DFT (r2SCAN) run on orthorhombic Ca₂Cu₃Ge₅ (space group Ibam) finished: volume of the unit cell = 715.6 Å³, number of atoms in the cell = 40